Task: estimate the r2SCAN+rVV10 result for Sb4 Se7 Sn1 in P-3m1.
Answer: volume 27.1 Å^3/atom

Task: estimate the r²SCAN result for In6 Ni1 Sr1 in P4/mmm.
Answer: avg. Bader vol. (Sr) 21.7 Å3, avg. Bader vol. (Ni) 17.0 Å3 and avg. Bader vol. (In) 26.7 Å3

Q: What does r²SCAN give for Ga1 P1 Rh2 in P2<sub>1</sub>/c?
A: The real relative permittivity (n² − k²) at 633 nm is 8.9 and the ε<sub>2</sub> at 633 nm is 18.

Q: What does r²SCAN give for Ni4 O15 Sr8 in C2/m?
A: The mean energy of the filled oxygen p states is -2.00 eV.